compound & symmetry & case & functional & result \\
\hline
ThZn$_{4}$ & I4/mmm & (001) slab, Th termination above Zn and, on the other side, Zn termination above 2 Zn & r²SCAN & mean surface excess energy per unit area 1.58 J m⁻²; tensile surface stress averaged over both faces and all in-plane directions 0.4 N/m \\
YAg$_{2}$ & I4/mmm & (101) slab, half a plane of Ag termination above Y and, on the other side, half a plane of Ag termination above Ag & r²SCAN & mean surface excess energy per unit area 1.37 J m⁻²; tensile surface stress averaged over both faces and all in-plane directions 0.8 N/m \\
Y3MoO7 & C2221 & (001) surface, ending in Y2O3 over 2 O and, on the other side, ending in 2 O over YMo & r²SCAN+U & mean surface excess energy per unit area 1.29 J m⁻²; tensile surface stress averaged over both faces and all in-plane directions 0.6 N/m \\
Sc$_{3}$HfCo$_{4}$ & Pmmm & (011) slab, ScCo termination above HfCo and, on the other side, ScCo termination above ScCo and HfCo & r²SCAN & mean surface excess energy per unit area 2.22 J m⁻²; tensile surface stress averaged over both faces and all in-plane directions 1.1 N/m \\
YScMg$_{2}$Ag$_{4}$ & R-3m & (10-11) slab, Y termination above Ag and, on the other side, Ag termination above Mg & r²SCAN & mean surface excess energy per unit area 1.25 J m⁻²; tensile surface stress averaged over both faces and all in-plane directions 1.0 N/m \\
FeSi-type RuSi & P2$_{1}$3 & (111) slab, Ru termination above 3 Si and, on the other side, Si termination above 3 Ru & r²SCAN & mean surface excess energy per unit area 2.46 J m⁻²; tensile surface stress averaged over both faces and all in-plane directions 1.6 N/m \\
Y$_{2}$NiCu & Amm2 & (100) slab, YNi termination above YCu and, on the other side, YCu termination above YNi & r²SCAN & mean surface excess energy per unit area 1.31 J m⁻²; tensile surface stress averaged over both faces and all in-plane directions 0.7 N/m \\
Y2Au2In & P4/mbm & (110) surface, ending in Y over 2 In and, on the other side, ending in Au over Y2Au2 & r²SCAN & mean surface excess energy per unit area 1.27 J m⁻²; tensile surface stress averaged over both faces and all in-plane directions 1.4 N/m \\
Cd$_{4}$SeS$_{3}$ & R3m & (10-116) slab, Cd$_{4}$SeS$_{3}$ termination above Cd$_{4}$SeS$_{3}$ & r²SCAN+rVV10 & mean surface excess energy per unit area 0.55 J m⁻²; tensile surface stress averaged over both faces and all in-plane directions 0.2 N/m \\
hexagonal ZrPt$_{3}$ & - & (10-10) slab, ZrPt termination above 4 Pt and, on the other side, 2 Pt termination above Zr$_{2}$Pt$_{2}$ & r²SCAN & mean surface excess energy per unit area 2.12 J m⁻²; tensile surface stress averaged over both faces and all in-plane directions 3.3 N/m \\
Ir2NiSi & I4/mcm & (001) surface, ending in 2 Ir over NiSi and, on the other side, ending in NiSi over 2 Ir & r²SCAN & mean surface excess energy per unit area 2.74 J m⁻²; tensile surface stress averaged over both faces and all in-plane directions 3.1 N/m \\
L21 Ni$_{2}$TiGa & - & (111) slab, Ti termination above Ni and, on the other side, Ni termination above Ga & r²SCAN & mean surface excess energy per unit area 2.17 J m⁻²; tensile surface stress averaged over both faces and all in-plane directions 2.5 N/m \\
C15b ZrNi$_{5}$ & - & (100) slab, 2 Ni termination above Zr and, on the other side, Ni termination above 2 Ni & r²SCAN & mean surface excess energy per unit area 2.43 J m⁻²; tensile surface stress averaged over both faces and all in-plane directions 1.7 N/m \\
Ba$_{4}$SrSn$_{5}$O$_{15}$ & P4/mmm & (102) slab, SrO termination above SnO$_{2}$ and, on the other side, SnO$_{2}$ termination above BaO, SnO$_{2}$, BaO, SnO$_{2}$, BaO, SnO$_{2}$ and BaO & r²SCAN & mean surface excess energy per unit area 1.59 J m⁻²; tensile surface stress averaged over both faces and all in-plane directions 0.3 N/m \\
Ni2GeSi & Pmc21 & (010) surface, ending in Si over Ni and, on the other side, ending in Ge over Ni & r²SCAN & mean surface excess energy per unit area 1.62 J m⁻²; tensile surface stress averaged over both faces and all in-plane directions 0.8 N/m \\
Ba3Ga2Al3 & P63/mmc & (10-11) surface, ending in half a plane of Al over Ba & r²SCAN & mean surface excess energy per unit area 0.65 J m⁻²; tensile surface stress averaged over both faces and all in-plane directions 0.5 N/m \\
SrPdGe$_{3}$ & I4mm & (001) slab, Sr termination above Ge and, on the other side, Pd termination above 2 Ge & r²SCAN & mean surface excess energy per unit area 0.99 J m⁻²; tensile surface stress averaged over both faces and all in-plane directions 0.1 N/m \\
Ti$_{4}$ZnGa$_{3}$ & Fmmm & (111) slab, Zn termination above Ti and, on the other side, Ti termination above Ga, Ti, Ga, Ti and Ga & r²SCAN & mean surface excess energy per unit area 2.02 J m⁻²; tensile surface stress averaged over both faces and all in-plane directions 1.8 N/m \\
WP$_{3}$O$_{9}$ & Cc & (10-1) slab, P termination above O and, on the other side, O termination above O, O and W & r²SCAN+U & mean surface excess energy per unit area 0.88 J m⁻²; E$_{CBM}$ − E$_{SS}$ (lowest unoccupied surface state) 1.95 eV; tensile surface stress averaged over both faces and all in-plane directions -0.4 N/m \\
Ba$_{3}$GaO & Pnma & (010) slab, BaGa termination above Ba and, on the other side, Ba termination above O & r²SCAN+rVV10 & mean surface excess energy per unit area 0.63 J m⁻²; tensile surface stress averaged over both faces and all in-plane directions 0.3 N/m \\
Pr$_{2}$Ni$_{5}$B$_{4}$ & C2/m & (001) slab, Ni termination above Pr and, on the other side, Pr termination above B & r²SCAN & mean surface excess energy per unit area 1.45 J m⁻²; tensile surface stress averaged over both faces and all in-plane directions 1.8 N/m \\
high-temperature tetragonal La$_{2}$CuO$_{4}$ & - & (101) slab, O termination above La and, on the other side, CuO termination above O & r²SCAN & mean surface excess energy per unit area 0.96 J m⁻²; E$_{CBM}$ − E$_{SS}$ (lowest unoccupied surface state) 0.72 eV; tensile surface stress averaged over both faces and all in-plane directions 1.1 N/m \\
Cu2MgSiTe4 & I-42m & (110) surface plane, Te termination above 2 Cu and, on the other side, MgSiTe2 termination above Te & r²SCAN+rVV10 & mean surface excess energy per unit area 0.62 J m⁻²; tensile surface stress averaged over both faces and all in-plane directions 0.6 N/m \\
stannite Cu$_{2}$CdGeS$_{4}$ & - & (103) slab, Cu termination above S and, on the other side, S termination above Ge & r²SCAN & mean surface excess energy per unit area 0.55 J m⁻²; tensile surface stress averaged over both faces and all in-plane directions 0.1 N/m \\